VIrGa [P-62m], (10-10) surface, 12.4 Å film; HISS (remark: doubtful: the cells may be in different spin or electronic states, so their differences needn't come from the stated change); density of electronic states g(E) within roughly 0.2 eV on either side of the Fermi level: 0.408 states/eV per atom
Co4Sb3As [#25]; r²SCAN; nearest-neighbour bond length d(Co–As): 2.43 Å; shortest Co–Co distance: 2.46 Å; nearest-neighbour bond length d(Co–Sb): 2.51 Å
BiCuP2Se6 [P-31c]; r2SCAN+rVV10 shifted to the HSE06 gap; long-wavelength index of refraction: 3.13; electronic dielectric constant: 9.81; refractive index n (λ = 589 nm): 4.03; birefringence Δn at long wavelengths: 0.570; refractive-index anisotropy at 589 nm: 0.941; energy at which direct absorption first reaches 1 per micrometre: 1.80 eV
YPt2Sn2 [#129]; r²SCAN; small-sphere absorption in water over the 400–700 nm range: 20 μm²/μm³; small-sphere absorption in water over the 700–1350 nm range: 7.2 μm²/μm³
Cs4Na4PoTe3 [I4mm]; PBEsol; static relative permittivity: 8.8
cubic LiI(110)/rhombohedral Ba3W2O9(01-12) stack; r2SCAN+rVV10 with HSE06 band edges; hole barrier from the film into the substrate: 1.74 eV; electron barrier from the substrate into the film: 1.78 eV
CaLa2Ru6P6 [#71]; r²SCAN; bulk modulus K: 108 GPa
IrGe2 [#225]; GAM; density of electronic states g(E) within roughly 0.4 eV on either side of the Fermi level: 0.434 states/eV per atom
K4Ce3HfSe8 [#166]; r2SCAN+rVV10; worst-axis ρ0λ: 114 ×10⁻¹⁶ Ω m²; spin polarization of the current: 64 %
AgNbF6 [P-31c]; HSE06; theoretical min. direct gap: 4.48 eV; theoretical electronic band gap Eg with SOC included: 4.37 eV; theoretical direct gap Eg,dir with spin-orbit coupling included: 4.37 eV
Pd12Sn3Sb [#123]; r²SCAN; V/N: 16.1 Å³ per atom
LaY2Sb [#63]; r2SCAN+rVV10; net magnetization: 0.48 μB per atom
Sc6CS5 [C2/m]; r²SCAN; imaginary dielectric function ε2 (interband only) at 0.5 eV: 24; imaginary dielectric function ε2 (interband only) at 0.75 eV: 20; imaginary dielectric function ε2 (interband only) at 1 eV: 16; imaginary dielectric function ε2 (interband only) at 1.25 eV: 7.7; imaginary dielectric function ε2 (interband only) at 1.5 eV: 4.7; imaginary dielectric function ε2 (interband only) at 2 eV: 3.1
V2NiSi2 [#12]; PBEsol; lowest zone-center optical phonon frequency (negative if imaginary): 131.3 cm⁻¹
magnesium metasilicate perovskite, 600 K; r²SCAN; force from third-order IFCs as % of that from second-order IFCs at classical thermal displacements: 14; Γ_4ph as a percentage of Γ_total for heat-carrying phonons: 12; percentage contribution of tunneling to thermal conductivity: 19
SrAs2S4 [#9]; r2SCAN+rVV10; EFG Vzz (Sr): 6.87 ×10²¹ V/m²; EFG asymmetry parameter η at the Sr site: 0.45; magnitude of CQ(Sr): 50.7 MHz; highest Sr NQR frequency: 8.30 MHz
BaSrLaBiO6 [#2], (1-12) surface, top layer O, then 2 O and O, from the bulk band edges; r²SCAN; VBM depth below vacuum: 5.75 eV
Ba2SrMg2 [Cmmm]; r²SCAN; N(EF): 0.90 per eV per atom
GdRuGa3 [Pm-3m]; r2SCAN+rVV10 (remark: the magnetic order is undecided); net magnetization: 0.47 μB per atom
Cr2MoCo5 [#65]; PET-OMat-S (machine-learned potential); Debye characteristic temperature from elastic data: 518.2 K
RbNbOI4 [#2]; rev-vdW-DF2; V/N: 33.0 Å³ per atom
NaLuP2S6 [#2], 300 K; r²SCAN; force from third-order IFCs as % of that from second-order IFCs at classical thermal displacements: 16; Γ_4ph as a percentage of Γ_total for heat-carrying phonons: 17; percentage contribution of tunneling to thermal conductivity: 27
BiInTeS2 [#11], Bi monovacancy; HSE06; E(3−/−) - E_VBM: 0.93 eV; E_CBM - E(3−/−): 0.68 eV
Mg2RhGa3 [P63/mmc]; r²SCAN; number of 4d electrons per rhodium atom in filled states: 8.5; occupied Rh 4d band center relative to the Fermi level: -2.59 eV; number of 4s electrons per gallium atom in filled states: 1.1; occupied Ga 4s band center relative to the Fermi level: -6.93 eV; number of 4p electrons per gallium atom in filled states: 2.7; occupied Ga 4p band center relative to the Fermi level: -3.78 eV